Simulation summary

DFT (r2SCAN) gives Zn2Mg2Sr [C2/m] an energy above hull of 28 meV/atom, a cohesive energy of 1.78 eV/atom, a states at Fermi level of 0.61 per eV per atom, an unenhanced Sommerfeld coefficient of 7.20 mJ/(mol K²) and a density of 3.54 g/cm³.